Crystal & Space group & Method & Net moment per formula unit [μB] \\
\hline
MgAl2O4 & R3m & HSE06 & 0.00 \\